1. SiO₂ (001) (P4₃2₁2)/Si (100) stack, coincidence cell 2: r2SCAN+rVV10 closest atomic contact across the interface 1.65 angstrom, interfacial dipole energy 0.909 eV
2. Nb (110)/RbNdSe₂ (10-14) stack: r2SCAN+rVV10 closest atomic contact across the interface 2.64 angstrom, interfacial dipole energy 2.20 eV
3. P6/mmm NbB2(10-11) on P4/nmm ThOS(001): r2SCAN+rVV10 closest atomic contact across the interface 1.93 angstrom, interfacial dipole energy -0.27 eV
4. GaSb (100)/HgF₂ (100) stack: r2SCAN+rVV10 closest atomic contact across the interface 1.80 angstrom
5. P3121 GeO2(10-11) on Aea2 Si2CN4(100): r2SCAN+rVV10 closest atomic contact across the interface 1.60 angstrom
6. Ni (111)/BaMg₂P₂ (10-11) stack: r2SCAN+rVV10 closest atomic contact across the interface 2.32 angstrom, interfacial dipole energy 2.54 eV
7. Zr₅Al₃C (10-10)/AgAlS₂ (101) stack: r2SCAN+rVV10 closest atomic contact across the interface 2.34 angstrom, interfacial dipole energy 0.256 eV
8. Nb (110)/SrZn₂As₂ (10-11) stack, coincidence cell 3: r2SCAN+rVV10 closest atomic contact across the interface 2.53 angstrom, interfacial dipole energy 1.43 eV
9. Hf₃Si₂ (100)/CaO (100) stack: r2SCAN+rVV10 closest atomic contact across the interface 2.07 angstrom, interfacial dipole energy 2.41 eV
10. Sc₅Si₃ (0001)/PoO₂ (111) stack: r2SCAN+rVV10 closest atomic contact across the interface 1.90 angstrom
11. LiF (100)/AgLaOS (001) stack, coincidence cell 2: r2SCAN+rVV10 closest atomic contact across the interface 2.48 angstrom
12. ZrRh₃ (110)/BeTe (110) stack: r2SCAN+rVV10 closest atomic contact across the interface 2.13 angstrom, interfacial dipole energy 0.00 eV